Simulation summary

We ran vdW-DF2 on RbKNaSb (space group P63mc) and found that its calculated direct band gap is 0.291 eV. When GaAlSiO5 (space group Pnma) is calculated with DFT (r2SCAN), the shear modulus μ is 84 GPa and the E-modulus is 217 GPa. When C15 Laves phase BaPd2 is calculated with r2SCAN, from the optical spectrum, the ħω_p (Drude) is 2.00 eV. When NaCaPuBr6 (space group P-31c) is calculated with r2SCAN+rVV10 shifted to the HSE06 gap, the n_⊥c (λ = 589 nm) is 1.76 and the refractive index for 589 nm light polarised parallel to the c-axis is 1.73. We ran DFT (r2SCAN) on Nb2CoP (space group P21/m) and found that its Drude plasma frequency is 3.13 eV, its r.m.s. Fermi speed is 3.21 ×10⁵ m/s, its ρ_0 × λ is 17.1 ×10⁻¹⁶ Ω m², its minimum plasma frequency is 2.56 eV, its maximum plasma energy ħω_p is 3.90 eV and its resistivity–mean free path product along the best axis is 11.3 ×10⁻¹⁶ Ω m². When Zr3IrN (space group Cmcm) is calculated with DFT (r2SCAN), the Drude plasma frequency is 3.28 eV, the r.m.s. Fermi speed is 3.77 ×10⁵ m/s, the ρ_0 × λ is 18.1 ×10⁻¹⁶ Ω m², the minimum plasma frequency is 2.79 eV, the maximum plasma energy ħω_p is 3.95 eV and the resistivity–mean free path product along the best axis is 12.8 ×10⁻¹⁶ Ω m². We ran r2SCAN+rVV10 on C18H17NO2S (space group P21) and found that its heat of formation is -0.11 eV/atom. We ran r2SCAN + SOC on holes in Ba3SrTa2O9 (space group P63/mmc) and found that its Seebeck coefficient at 600 K and a carrier concentration of 1e+18 cm⁻³ is 728 μV K⁻¹, its Seebeck coefficient at 600 K and a carrier concentration of 1e+19 cm⁻³ is 529 μV K⁻¹, its Seebeck coefficient at 600 K and a carrier concentration of 1e+20 cm⁻³ is 332 μV K⁻¹ and its Seebeck coefficient at 600 K and a carrier concentration of 1e+21 cm⁻³ is 149 μV K⁻¹. When zinc metaborate (space group C2/c) is calculated with DFT (PBEsol) (remark: doubtful: two programs disagree under PBEsol), the bulk modulus B_0 is 121 GPa. When Ba5Ga2Sb (space group I4/mcm) is calculated with DFT (r2SCAN), the electron count per formula unit in the interstitial region is 0.10. When tin(II) sulfate (space group P-1) is calculated with r2SCAN + SOC, the spin splitting ΔE_VB is 0.00 meV, the linear-in-k valence-band spin-splitting parameter is 0.00 eV Å, the energy separation of the spin-split conduction bands is 0.00 meV and the conduction-band spin-splitting constant α is 0.00 eV Å. We ran r2SCAN+rVV10 on Ag3PuCl6 (space group R-3) and found that its μ_0M is 0.23 T. We ran MS-B86bl on 4Hb-TaS2 (space group P63/mmc) (-2.25% biaxial strain in the (11-20) plane) and found that its calculated bandgap energy is 0.00 eV. When chalcopyrite magnesium silicon arsenide is calculated with hybrid DFT (HSE06), the valence-band N_v*K* at the HSE06 level is 0.9, the HSE06 hole effective mass along the lightest direction is 0.24 m_e, the m_h* in the heaviest direction (HSE06) is 0.53 m_e, the smallest HSE06-calculated vertical energy distance from the hole band to the next band near the VB edge is 0.20 eV, the assured hole complexity factor calculated with the HSE06 hybrid functional is 0.9 and the assured hole DOS mass m_dh calculated with the HSE06 hybrid functional is 0.36 m_e. When Ca2YMoO6 (space group P21/c) is calculated with r2SCAN+U shifted to the HSE06 gap, the principal refractive index at 589 nm (56° from a) is 2.17, the n (E ∥ b, λ = 589 nm) is 2.05 and the 589 nm refractive index for polarization 21° off the c-axis is 2.16. We ran SevenNet-l3i5 (machine-learned potential) on Ba4CuNiF12 (space group C2/m) and found that its V/N is 15.7 Å3/atom.